When MgGa11Nb3O24 (Cm) is calculated with r2SCAN, the shear modulus of elasticity is 76 GPa and the tensile modulus is 198 GPa.
When CrTa2O5N (Pmn21) is calculated with r²SCAN+U, the shear modulus of elasticity is 114 GPa, the tensile modulus is 296 GPa, the Poisson coefficient is 0.29, the crystallographic density Dx is 8.35 g/cc, the bulk modulus (K) is 236 GPa and the elastic anisotropy (universal index) is 1.5.